Simulation summary

FrYSe₂ in #166 was studied in r2SCAN + SOC, where its SO split-off energy equals 0.46 eV, its spin-orbit-induced spin splitting in the valence band equals 0.00 meV, its k-linear spin-splitting coefficient of the valence band equals 0.00 eV Å, its conduction band spin-splitting energy equals 0.00 meV and its linear spin-splitting coefficient of the conduction band equals 0.00 eV Å.
YScSe₃ in #62 was studied in r2SCAN + SOC, where its SO split-off energy equals 0.41 eV, its spin-orbit-induced spin splitting in the valence band equals 0.00 meV, its k-linear spin-splitting coefficient of the valence band equals 0.00 eV Å, its conduction band spin-splitting energy equals 0.00 meV and its linear spin-splitting coefficient of the conduction band equals 0.00 eV Å.
Within r2SCAN + SOC, Rb₂LaYSe₄ in #10 is found to have a SO split-off energy of 0.35 eV, a spin-orbit-induced spin splitting in the valence band of 0.00 meV, a k-linear spin-splitting coefficient of the valence band of 0.00 eV Å, a conduction band spin-splitting energy of 0.00 meV and a linear spin-splitting coefficient of the conduction band of 0.00 eV Å.
Within r2SCAN + SOC, ordered ZnSe₀.₅S₀.₅ in #156 is found to have a SO split-off energy of 0.27 eV, a spin-orbit-induced spin splitting in the valence band of 0.00 meV and a conduction band spin-splitting energy of 0.00 meV.
Within r2SCAN + SOC, LiBaP in P63/mmc is found to have a SO split-off energy of 0.085 eV, a spin-orbit-induced spin splitting in the valence band of 0.00 meV, a k-linear spin-splitting coefficient of the valence band of 0.00 eV Å, a conduction band spin-splitting energy of 0.00 meV and a linear spin-splitting coefficient of the conduction band of 0.00 eV Å.
ordered ZrSe₀.₅S₁.₅ in #12 was studied in r2SCAN + SOC, where its SO split-off energy equals 0.25 eV, its spin-orbit-induced spin splitting in the valence band equals 0.00 meV, its k-linear spin-splitting coefficient of the valence band equals 0.00 eV Å, its conduction band spin-splitting energy equals 0.00 meV and its linear spin-splitting coefficient of the conduction band equals 0.00 eV Å.
Hg₂SiTe₄ in #82 was studied in r2SCAN + SOC, where its SO split-off energy equals 0.75 eV, its spin-orbit-induced spin splitting in the valence band equals 0.00 meV, its k-linear spin-splitting coefficient of the valence band equals 0.11 eV Å, its conduction band spin-splitting energy equals 0.00 meV and its linear spin-splitting coefficient of the conduction band equals 0.31 eV Å.
FrCaBr₃ in #221 was studied in r2SCAN + SOC, where its SO split-off energy equals 0.26 eV, its spin-orbit-induced spin splitting in the valence band equals 0.00 meV, its k-linear spin-splitting coefficient of the valence band equals 0.00 eV Å, its conduction band spin-splitting energy equals 0.00 meV and its linear spin-splitting coefficient of the conduction band equals 0.00 eV Å.
Within r2SCAN + SOC, Li₂BeBr₄ in #121 is found to have a SO split-off energy of 0.52 eV, a spin-orbit-induced spin splitting in the valence band of 0.00 meV and a conduction band spin-splitting energy of 0.00 meV.
Within r2SCAN + SOC, YSeF in P-6m2 is found to have a SO split-off energy of 0.40 eV, a spin-orbit-induced spin splitting in the valence band of 0.00 meV and a conduction band spin-splitting energy of 0.00 meV.
Within r2SCAN + SOC, ordered Cs₀.₁₂₅Rb₀.₅K₀.₃₇₅F in #166 is found to have a SO split-off energy of 0.17 eV, a spin-orbit-induced spin splitting in the valence band of 0.00 meV, a k-linear spin-splitting coefficient of the valence band of 0.00 eV Å, a conduction band spin-splitting energy of 0.00 meV and a linear spin-splitting coefficient of the conduction band of 0.00 eV Å.